When Cs3K2LiSb2 in R-3m is calculated with r²SCAN+D4, the unit cell volume (hexagonal axes) is 995.2 Å³ and the number of formula units Z is 3.